DFT results

At the r2SCAN meta-GGA level, InCuSiS4 (No. 82) (T = 600 K) shows a lattice thermal conductivity (a) of 3.0 W/(m K), a lattice thermal conductivity (b) of 3.0 W/(m K) and a lattice thermal conductivity (c) of 4.0 W/(m K). According to r2SCAN meta-GGA, the magnesium zinc sulfide MgZnS2 (No. 122) (T = 600 K) has a lattice thermal conductivity of 6.6 W/(m K), an isotopically pure lattice thermal conductivity of 6.7 W/(m K), a lattice thermal conductivity in 100 nm grains of 3.6 W/(m K), a lattice thermal diffusivity of 3.5 mm²/s, an isochoric heat capacity of 1.90 MJ/(m³ K) and a heat capacity weighted anharmonic linewidth percent of frequency of 2.5. At the r2SCAN meta-GGA level, RbPdAlF6 (Pnma) (at 300 K) shows a lattice thermal conductivity of 1.1 W/(m K), an isotopically pure lattice thermal conductivity of 1.1 W/(m K), a lattice thermal conductivity in 100 nm grains of 1.1 W/(m K), a lattice thermal diffusivity of 0.46 mm²/s, an isochoric heat capacity of 2.38 MJ/(m³ K) and a heat capacity weighted anharmonic linewidth percent of frequency of 5.7. At the r2SCAN meta-GGA level, the magnesium palladium oxide Mg2PdO4 (No. 74) (T = 600 K) shows a lattice thermal conductivity of 17 W/(m K), an isotopically pure lattice thermal conductivity of 17 W/(m K), a lattice thermal conductivity in 100 nm grains of 10 W/(m K), a lattice thermal diffusivity of 4.8 mm²/s, an isochoric heat capacity of 3.48 MJ/(m³ K) and a heat capacity weighted anharmonic linewidth percent of frequency of 1.5. According to r²SCAN+rVV10, Zn2Sn2Sb3As (C2) (at 600 K) has a lattice thermal conductivity (a) of 5.0 W/(m K), a lattice thermal conductivity (b) of 4.9 W/(m K) and a lattice thermal conductivity (c) of 4.9 W/(m K). According to r²SCAN+rVV10, tetragonal AuCsCl3 perovskite (T = 300 K) has a lattice thermal conductivity (a) of 0.53 W/(m K), a lattice thermal conductivity (b) of 0.53 W/(m K) and a lattice thermal conductivity (c) of 0.48 W/(m K). According to r²SCAN+U, MnCuTe4O10 (No. 133) (T = 300 K) has a lattice thermal conductivity (a) of 1.2 W/(m K), a lattice thermal conductivity (b) of 1.2 W/(m K) and a lattice thermal conductivity (c) of 2.2 W/(m K). At the r2SCAN meta-GGA level, MgCu2SiS4 (No. 121) (T = 300 K) shows a lattice thermal conductivity of 5.9 W/(m K), an isotopically pure lattice thermal conductivity of 5.9 W/(m K), a lattice thermal conductivity in 100 nm grains of 2.9 W/(m K), a lattice thermal diffusivity of 3.0 mm²/s, an isochoric heat capacity of 1.94 MJ/(m³ K) and a heat capacity weighted anharmonic linewidth percent of frequency of 2.8. At the r²SCAN+U level, CaMnSnO4 (Imma) (at 600 K) shows a lattice thermal conductivity (a) of 4.5 W/(m K), a lattice thermal conductivity (b) of 3.1 W/(m K) and a lattice thermal conductivity (c) of 3.1 W/(m K). At the r2SCAN meta-GGA level, BeNa2B2O5 (No. 15) (T = 600 K) shows a lattice thermal conductivity of 1.8 W/(m K), an isotopically pure lattice thermal conductivity of 1.8 W/(m K), a lattice thermal conductivity in 100 nm grains of 1.7 W/(m K), a lattice thermal diffusivity of 0.52 mm²/s, an isochoric heat capacity of 3.36 MJ/(m³ K) and a heat capacity weighted anharmonic linewidth percent of frequency of 7.0. According to r²SCAN+U, the gallium chromium vanadium oxide Ga2CrVO6 (No. 146) (T = 600 K) has a lattice thermal conductivity of 4.6 W/(m K), an isotopically pure lattice thermal conductivity of 4.6 W/(m K), a lattice thermal conductivity in 100 nm grains of 3.7 W/(m K), a lattice thermal diffusivity of 1.2 mm²/s, an isochoric heat capacity of 3.86 MJ/(m³ K) and a heat capacity weighted anharmonic linewidth percent of frequency of 4.2. According to r2SCAN meta-GGA, the yttrium bismuth oxide Y3BiO7 (No. 2) (T = 600 K) has a lattice thermal conductivity of 1.9 W/(m K), an isotopically pure lattice thermal conductivity of 1.9 W/(m K), a lattice thermal conductivity in 100 nm grains of 1.6 W/(m K), a lattice thermal diffusivity of 0.68 mm²/s, an isochoric heat capacity of 2.82 MJ/(m³ K) and a heat capacity weighted anharmonic linewidth percent of frequency of 7.2. According to r2SCAN meta-GGA, calcite-type GaBO3 (No. 167) (T = 600 K) has a lattice thermal conductivity (a) of 8.2 W/(m K), a lattice thermal conductivity (b) of 8.2 W/(m K) and a lattice thermal conductivity (c) of 8.1 W/(m K). At the r²SCAN+rVV10 level, SrLaAgTe2Se (Cmcm) (at 300 K) shows a lattice thermal conductivity (a) of 1.8 W/(m K), a lattice thermal conductivity (b) of 1.1 W/(m K) and a lattice thermal conductivity (c) of 1.2 W/(m K). At the r2SCAN meta-GGA level, orthorhombic Ba2P2O7 (T = 600 K) shows a lattice thermal conductivity of 0.87 W/(m K), an isotopically pure lattice thermal conductivity of 0.87 W/(m K), a lattice thermal conductivity in 100 nm grains of 0.80 W/(m K), a lattice thermal diffusivity of 0.40 mm²/s, an isochoric heat capacity of 2.19 MJ/(m³ K) and a heat capacity weighted anharmonic linewidth percent of frequency of 7.2. According to r²SCAN+U, the cesium cadmium nickel fluoride Cs4CdNi3F12 (No. 166) (T = 300 K) has a lattice thermal conductivity of 1.7 W/(m K), an isotopically pure lattice thermal conductivity of 1.7 W/(m K), a lattice thermal conductivity in 100 nm grains of 1.4 W/(m K), a lattice thermal diffusivity of 0.74 mm²/s, an isochoric heat capacity of 2.24 MJ/(m³ K) and a heat capacity weighted anharmonic linewidth percent of frequency of 3.4.